At the r2SCAN level, the (210) face of intermetallic ZrPtZn [Pnma, No. 62] shows a ΔE_ads of undissociated H₂O at the r²SCAN level of -1.07 eV.

According to r2SCAN, the (001) face of Ge₃₄Sb₅ [P-1, No. 2] has a ΔE_ads of undissociated H₂O at the r²SCAN level of -0.67 eV.